Simulation summary

Hg$_3$Se$_2$S (Cc, monoclinic) was studied in r2SCAN+rVV10, where its C11 equals 77.6 GPa, its C12 equals 46.8 GPa, its C13 equals 42.8 GPa, its C22 equals 77.3 GPa, its C23 equals 43.0 GPa and its C33 equals 82.2 GPa. Within r2SCAN+rVV10, RbCuPu$_2$Se$_4$ (Cmcm, orthorhombic) is found to have a centroid of the occupied Pu 5f PDOS (E$_{VBM}$ = 0) of -0.89 eV, a Se 4p orbital occupancy per atom of 4.6 and a centroid of the occupied Se 4p PDOS (E$_{VBM}$ = 0) of -3.00 eV. Within SOGGA, YCoF$_5$ (C2/c, monoclinic) is found to have a largest local magnetic moment (spin contribution) of 2.690 Bohr magnetons. Ba$_2$NiPdO$_5$ (Cmc2$_1$, orthorhombic) was studied in r2SCAN+U, where its C44 equals 32.4 GPa, its C55 equals 43.3 GPa and its C66 equals 42.3 GPa.